Computed values

When V2O4·H2O (space group Fmm2) is calculated with r²SCAN+U, the ρ_calc is 2.84 g/cc and the energy relative to competing phases is 138 meV per atom.
We ran r²SCAN+U on V₂Li₃O₅ (space group No. 2) and found that its ρ_calc is 3.93 g/cc and its energy relative to competing phases is 30 meV per atom.
When TiNi2Be (space group R-3m) is calculated with DFT-r2SCAN, the ρ_calc is 6.45 g/cc, the E_coh per atom is 4.85 eV atom⁻¹ and the Fermi-level density of states is 0.57 per eV per atom.
When Zn₂PI (space group No. 115) is calculated with DFT-r2SCAN, the ρ_calc is 4.71 g/cc, the energy relative to competing phases is 28 meV per atom and the E_coh per atom is 2.32 eV atom⁻¹.